At the r2SCAN level, cubic Pt6PdLi (Fm-3m, cubic) shows a volume of the unit cell (Z = 4) of 471.4 Å³.
At the r2SCAN level, orthorhombic KOCN (Ima2, orthorhombic) shows a cell volume of 254.9 Å³ and a number of formula units Z of 4.
According to r2SCAN, InGa2Sn2 (P4/mbm) has a unit cell volume of 240.2 Å³ and a number of atoms in the cell of 10.
At the LDA level, tetragonal Mg2NaKAs2 (P4mm, tetragonal) shows a unit cell volume of 141.6 Å³ and a number of formula units Z of 1.
At the HSE12s level, B-type Sc2O3 (C2/m, monoclinic) shows a volume of the conventional unit cell (30 atoms) of 327.9 Å³.
At the MACE-MPA-0 (machine-learned potential) level, trigonal Cd6S5Se (P3m1, trigonal) shows a volume of the conventional unit cell (Z = 1) of 323.1 Å³ and a volume per atom of 26.92 Å³.
According to r2SCAN+D3(BJ), FrCsIn2S4 (C2) has a unit cell volume of 551.0 Å³ and a number of formula units Z of 2.
According to LDA, tetragonal ZnAg2GeTe4 (I-42m, tetragonal) has a unit cell volume (16 atoms) of 462.0 Å³.
At the r2SCAN level, Y2NiS (Cmcm) shows a unit-cell volume (16 atoms) of 334.2 Å³.
According to PBEsol, monoclinic SnN3Cl (P2_1/m, monoclinic) has a cell volume (10 atoms) of 162.8 Å³.
According to r2SCAN+rVV10, orthorhombic Co3Nb (Fmmm, orthorhombic) has a unit cell volume of 192.9 Å³, a number of atoms in the cell of 16 and a volume per atom of 12.05 Å³.
According to MS0, tetragonal Ag2NaCl3 (I4/mmm, tetragonal) has a conventional cell volume (12 atoms) of 262.0 Å³.
At the r2SCAN+rVV10 level, Pd2AsSe (P-6m2) shows a cell volume of 71.00 Å³ and a number of formula units Z of 1.
According to MACE-MPA-0 (machine-learned potential), cubic Pb2CaLi (F-43m, cubic) has a cell volume V of 463.9 Å³ and a number of atoms in the cell of 16.
According to r2SCAN, orthorhombic CdBaH4 (Pnma, orthorhombic) has a cell volume (24 atoms) of 369.6 Å³.
According to r2SCAN, PtAu2Sn6 (P-31m) has a unit cell volume of 227.2 Å³ and a number of formula units Z of 1.
According to vdW-DF-cx, rhombohedral PtS (R-3m, rhombohedral) has a unit cell volume (hexagonal axes, 12 atoms) of 208.7 Å³.
At the PET-OMat-S (machine-learned potential) level, monoclinic Co6Hf4CdMg3 (Pm, monoclinic) shows a conventional cell volume of 229.4 Å³, a number of formula units Z of 1 and a volume per atom of 16.38 Å³.
At the r2SCAN level, Fe6O (P-31m) shows a cell volume (7 atoms) of 80.92 Å³ and a volume per atom of 11.56 Å³.
At the r2SCAN level, tetragonal PtPdNi4 (P4/mmm, tetragonal) shows a unit cell volume of 73.32 Å³ and a number of formula units Z of 1.
According to PBE, orthorhombic AlLi5Ge2 (Pmmn, orthorhombic) has a unit cell volume of 269.0 Å³, a number of atoms in the cell of 16 and a volume per atom of 16.81 Å³.
At the PBEsol level, hexagonal Hf3Sb2S3 (P-62m, hexagonal) shows a unit-cell volume (8 atoms) of 177.3 Å³ and a volume per atom of 22.16 Å³.
At the PBE+U level, orthorhombic MnLa4NaO8 (Cmmm, orthorhombic) shows a volume of the conventional unit cell of 400.7 Å³, a number of atoms in the cell of 28 and a volume per atom of 14.31 Å³.
At the SevenNet-0 (machine-learned potential) level, AlNbO4 (P-4m2) shows a cell volume (6 atoms) of 60.32 Å³.